PBEsol+DMFT gives MgIrRuNiC (Pmmm) a Sommerfeld coefficient γ of 12.395 mJ/(mol K²).

PBEsol+DMFT gives TiAl3N4 (Pm-3m, #221) a Sommerfeld coefficient γ of 4.456 mJ/(mol K²).

PBEsol+DMFT predicts that WTi2IrO8 (Cmm2, #35) (uniaxially strained by +1.5% along [001]) has a Sommerfeld coefficient γ of 8.03 mJ/(mol K²).

PBEsol+DMFT predicts that ZrTi2WN2 (Amm2, #38) has a Sommerfeld coefficient γ of 8.208 mJ/(mol K²).

PBEsol+DMFT predicts that a sheet of HfVSe4 (P21/m) (2 layers) has a Sommerfeld coefficient γ of 25.962 mJ/(mol K²).

PBEsol+DMFT gives LaIrRhSnP (P4/nmm, #129) a Sommerfeld coefficient γ of 4.605 mJ/(mol K²).

PBEsol+DMFT gives Co7Pb (I4/mmm, #139) a Sommerfeld coefficient γ of 106.56 mJ/(mol K²).

PBEsol+DMFT gives PdAg (P21/m, #11) a Sommerfeld coefficient γ of 1.012 mJ/(mol K²).

PBEsol+DMFT predicts that NbSnPtS6 (R3, #146) has a Sommerfeld coefficient γ of 9.864 mJ/(mol K²).

PBEsol+DMFT predicts that ScVB4 (Immm) has a Sommerfeld coefficient γ of 2.772 mJ/(mol K²).

PBEsol+DMFT predicts that MnGa2SbO8 (Cmmm, #65) has a Sommerfeld coefficient γ of 21.54 mJ/(mol K²).

PBEsol+DMFT gives Co2Ni2Cu3 (Imm2) (at 8 GPa) a Sommerfeld coefficient γ of 106.40 mJ/(mol K²).

PBEsol+DMFT predicts that Mo2AuC (P63/mmc, #194) (keeping the Nb2AuC lattice) has a Sommerfeld coefficient γ of 7.496 mJ/(mol K²).

PBEsol+DMFT gives Ti5Co3Al2 (P4/mmm) a Sommerfeld coefficient γ of 48.78 mJ/(mol K²).

PBEsol+DMFT gives CoAg (R-3m, #166) (under 8 GPa) a Sommerfeld coefficient γ of 66.94 mJ/(mol K²).

PBEsol+DMFT gives Co2HfGe2 (I4/mmm, #139) a Sommerfeld coefficient γ of 9.955 mJ/(mol K²).

PBEsol+DMFT gives the (100) surface of Co3NiSiGe (Pmn21) (3.7 Å film) a Sommerfeld coefficient γ of 71.10 mJ/(mol K²).

PBEsol+DMFT gives Mo2WAl3O12 (C2/m, #12) a Sommerfeld coefficient γ of 25.54 mJ/(mol K²).

PBEsol+DMFT predicts that SrIrNi (Imma, #74) has a Sommerfeld coefficient γ of 7.533 mJ/(mol K²).

PBEsol+DMFT predicts that NiAs-type NiSe has a Sommerfeld coefficient γ of 4.570 mJ/(mol K²).

PBEsol+DMFT gives SrPbHfNbO6 (P4/nmm, #129) (keeping the BaPbHfNbO6 lattice) a Sommerfeld coefficient γ of 13.53 mJ/(mol K²).

PBEsol+DMFT predicts that Hf2TiN2 (R-3m, #166) (shear strain of +3.38% between the [0001] and [1-100] directions) has a Sommerfeld coefficient γ of 4.175 mJ/(mol K²).

PBEsol+DMFT predicts that WNbSi4C6 (P3m1, #156) has a Sommerfeld coefficient γ of 13.49 mJ/(mol K²).

PBEsol+DMFT predicts that CrFe5Al4 (P4/mmm) (+2.25% uniaxial strain along [001], other dimensions held) has a Sommerfeld coefficient γ of 49.41 mJ/(mol K²).